Simulation summary

crystal; space group; theory; result
SrNiP2O7; P21/c, no. 14; r2SCAN+U; "elastic constant (C44) 38.0 GPa; elastic constant (C55) 48.3 GPa; elastic constant (C66) 51.7 GPa; elastic constant (C15) -17.1 GPa; elastic constant (C25) -13.4 GPa; elastic constant (C35) -0.1 GPa"
intermetallic TiRu5Ga4; P4/mmm, no. 123; r2SCAN; "elastic constant (C11) 355 GPa; elastic constant (C12) 159 GPa; elastic constant (C13) 163 GPa; elastic constant (C33) 354 GPa; elastic constant (C44) 112 GPa; elastic constant (C66) 119 GPa"
iron uranium sulfide FeU2S5; C2/c, no. 15; r2SCAN; "elastic constant (C11) 133 GPa; elastic constant (C12) 56.5 GPa; elastic constant (C13) 60.6 GPa; elastic constant (C22) 108 GPa; elastic constant (C23) 77.1 GPa; elastic constant (C33) 150 GPa"
BaMgAlGe2; I-4m2; r2SCAN; "elastic constant (C11) 106 GPa; elastic constant (C12) 26.1 GPa; elastic constant (C13) 34.6 GPa; elastic constant (C33) 48.3 GPa; elastic constant (C44) 32.3 GPa; elastic constant (C66) 37.6 GPa"